formula	symmetry	theory	cell volume V [Å³]	number of formula units Z
tantalum arsenide	Fm3̄m, No. 225	r2SCAN meta-GGA	144.1	4